Ti2MnFe2Si in No. 63 was studied in r2SCAN, where its cell volume (Z = 4) equals 313.0 Å³.